DFT results

Crystal	Space group	System	experiment	Method	Remark	Result
BaMoF6	R-3	-	-	HSE06	-	calculated band gap 2.30 eV
cobalt manganese telluride (CoMn2Te4)	C2/m	-	-	r2SCAN	-	Mn quadrupolar coupling constant C_Q (absolute value) 4.35 MHz; highest nuclear quadrupole resonance frequency of manganese 1.27 MHz
Br5 Cl1 K2 Tc1	I4mm	-	-	r2SCAN with spin–orbit coupling	-	magnetocrystalline anisotropy coefficient 0.30 MJ/m³; magnetocrystalline energy 0.50 meV per magnetic atom
InGa3N2As2	P3m1	-	-	PBEsol	-	lowest q = 0 optical phonon frequency ν_opt (minus sign if imaginary) 29.40 cm^-1
Ge4 S1 Se3	P-1	N_{S} center	-	HSE06	further charges may be stable	(-/0) acceptor level above the valence band 0.11 eV; (-/0) acceptor level below the conduction band 1.35 eV
Ni3Sn-type MoRh3	-	V_{Mo}⁰ center, Mo-rich chemical potentials	-	r2SCAN	-	energy of formation 2.35 eV
NaCoNi2O6	C2/m	F substituting for O (site 1 of 2), 1 in 30	-	PBEsol	-	total spin moment m_s of the cell 1 μB; maximum site-projected spin moment 0.373 μB
Li4Y3BiSe8	R-3m	-	-	r2SCAN	-	formation energy per atom -1.67 eV per atom
intermetallic NiGa	P6/mmm	-	-	r2SCAN	-	11 component of the elastic stiffness tensor in Voigt notation 278 GPa; 12 component of the elastic stiffness tensor in Voigt notation 101 GPa; 13 component of the elastic stiffness tensor in Voigt notation 70.7 GPa; 33 component of the elastic stiffness tensor in Voigt notation 281 GPa; 44 component of the elastic stiffness tensor in Voigt notation 65.6 GPa
dysprosium copper tin selenide (Dy3CuSnSe7)	P63	-	density = 7.1505 g/cm³ (hexagonal, calculated from lattice parameters)	r2SCAN	4f levels left out	energy above hull (E_hull) 30 meV per atom; calculated density 6.97 g/cm3; E_form (SOC) -1.481 eV per atom
Mg3Pd4Ga4	Immm	-	-	r2SCAN	-	mean Bader effective charge Q_B of Mg 1.58 e; mean Bader effective charge Q_B of Pd -1.39 e; mean Bader effective charge Q_B of Ga 0.21 e
CuNbO$_{3}$	P2$_{1}$/c	Ho on the Cu site, in the growth that favours it most	-	r2SCAN with HSE06 band edges	further charges may be stable	E_form at the VBM (q = 0) 3.12 eV